Calculated properties

CaMg14Sb (space group Amm2) by DFT (r2SCAN) => volume of the conventional unit cell 752.3 Å³, number of formula units Z 2
PbZn3S4 (space group P-43m) by PBEsol+D3(BJ) => volume of the conventional unit cell 175.5 Å³, number of atoms in the cell 8
MgPd2Ag (space group I4/mmm) by DFT (r2SCAN) => volume of the conventional unit cell 126.9 Å³, number of formula units Z 2
Zr2NbSi2 (space group P4/mbm) by DFT (PBEsol) => volume of the conventional unit cell 173.4 Å³, number of atoms in the cell 10
Pr3RhTe4 (space group R3m) by r2SCAN+rVV10 => volume of the conventional unit cell (hexagonal axes, 24 atoms) 808.1 Å³
In2BiP (space group P-4m2) by DFT (LDA) => volume of the conventional unit cell 122.9 Å³, number of formula units Z 1, volume per atom 30.72 Å³
Mn2CP2O2 (space group C2/m) by rev-vdW-DF2 => volume of the conventional unit cell 175.8 Å³, number of atoms in the cell 14
ZrSnS4 (space group I-4) by AM05 => volume of the conventional unit cell (12 atoms) 358.8 Å³
Hg2SSe (space group Cm) by PET-OMAD-S (machine-learned potential) => volume of the conventional unit cell 432.2 Å³, number of formula units Z 4
Mg4SSeTe2 (space group P3m1) by DFT (r2SCAN) => volume of the conventional unit cell 230.2 Å³, number of formula units Z 1, volume per atom 28.78 Å³
LuAlSn (space group Imma) by PET-OMAD-S (machine-learned potential) => volume of the conventional unit cell 262.6 Å³, number of formula units Z 4
Sr2Mg2SiGe (space group Ima2) by PET-OMAD-S (machine-learned potential) => volume of the conventional unit cell 1213 Å³, number of formula units Z 8
Pb5Sn3 (space group R3m) by DFT (PBEsol) => volume of the conventional unit cell (hexagonal axes) 933.9 Å³, number of atoms in the cell 24
WPt2 (space group C2/m) by PET-OMAD-S (machine-learned potential) => volume of the conventional unit cell 89.75 Å³, number of formula units Z 2
K2AgIn3Se6 (space group C2/c) by B3LYP => volume of the conventional unit cell 3145 Å³, number of formula units Z 8, volume per atom 32.76 Å³
HfZr2O6 (space group P-3m1) by MACE-MPA-0 (machine-learned potential) => volume of the conventional unit cell 101.3 Å³, number of atoms in the cell 9